DFT results

HSE06 gives Sr2NiF7 in P21/c a sizes of the largest moments within atomic spheres (Ni) of 0.85 μB.